ScZrPt6 in No. 194, (0001) surface plane | BEEF-vdW, on RPBE's structures | adsorption energy of H by BEEF-vdW -0.51 eV | adsorption energy of CO by BEEF-vdW -1.67 eV | adsorption energy of H less that of CO by BEEF-vdW 1.15 eV